Formula	Space group	Method	Result
ScPt2Ga	Fm-3m	PET-OMat-S (machine-learned potential)	cell volume (16 atoms) 263.9 Å³
Nb5W3	P4/mmm, No. 123	HSE12	cell volume (8 atoms) 135.5 Å³
Ru4Cu	I4/m	MACE-MPA-0 (machine-learned potential)	cell volume 135.3 Å³; number of atoms in the cell 10
KTlCdSnTe4	I222, No. 23	PBEsol	cell volume 511.3 Å³; number of atoms in the cell 16
ordered Sn0.5Si0.5O2	C2221, No. 20	PBE	cell volume (24 atoms) 418.8 Å³
ordered Sn0.125Si0.875	R-3m, No. 166	PET-OMat-S (machine-learned potential)	cell volume (hexagonal axes) 1053 Å³; number of atoms in the cell 48
Hf3TaP4	P3m1, No. 156	r2SCAN+rVV10	cell volume (Z = 1) 138.6 Å³; volume per atom 17.33 Å³
InGa2AlP4	I-4, No. 82	MS-B86bl	cell volume (16 atoms) 350.8 Å³; volume per atom 21.93 Å³